formula; space group; theory; result
rhombohedral CdZn6Se7; R3m, no. 160; MACE-MPA-0 (machine-learned potential); volume of the unit cell (hexagonal axes, 42 atoms) 1032 Å³
trigonal AlBNSb; P3m1, no. 156; SevenNet-0 (machine-learned potential); "conventional cell volume 56.08 Å³; number of atoms in the cell 4; volume per atom 14.02 Å³"
triclinic Ba2TeCl3; P1, no. 1; r2SCAN+rVV10; "conventional cell volume 381.6 Å³; number of atoms in the cell 12"
tetragonal AgCuZnSiTe4; I-4, no. 82; r2SCAN+rVV10; "cell volume V (16 atoms) 443.0 Å³; volume per atom 27.69 Å³"